Within the study of doping limits (r2SCAN, against HSE06's band edges), ferroelectric orthorhombic zirconium oxide is found to have a n-type doping limit below the conduction-band bottom of 0.01 eV and a p-type doping limit above the valence-band top of 1.11 eV.
Within the study of doping limits (r2SCAN+rVV10, against HSE06's band edges), BaSm2Te4 (Pnma) is found to have a n-type doping limit below the conduction-band bottom of -0.72 eV and a p-type doping limit above the valence-band top of -0.40 eV.